Simulation summary

r²SCAN run on SrPtZn₂ (space group No. 160) finished: field gradient Vzz (Sr) = -7.56 ×10²¹ V/m², field gradient's asymmetry (Sr) = 0.00, quadrupole coupling size (Sr) = 55.8 MHz, highest NQR line (Sr) = 9.30 MHz
r²SCAN run on BiHfGe₂O₈ (space group No. 119) finished: field gradient Vzz (Bi) = 11.6 ×10²¹ V/m², field gradient's asymmetry (Bi) = 0.00, quadrupole coupling size (Bi) = 118 MHz, highest NQR line (Bi) = 19.7 MHz, field gradient Vzz (Hf) = 4.02 ×10²¹ V/m², field gradient's asymmetry (Hf) = 0.00